Within r2SCAN+U, trirutile NiSb₂O₆ (remark: with a line 98% as strong at 476 cm⁻¹) is found to have a position of the strongest infrared absorption line of 658 cm-1.